r2SCAN meta-GGA predicts that an oxygen–silicon divacancy (V_O–V_Si) in tetragonal HfSiO4 (I4_1/amd) (remark: v_O–v_Si can rearrange into a lower defect) has a charge-state transition level (3-/2-) referenced to the VBM of 5.19 eV.